First-principles data

Cu2Ta4O11(10-1) (C2/c, #15) was studied in r2SCAN+U, where its E_surf equals 1.11 J/m^2.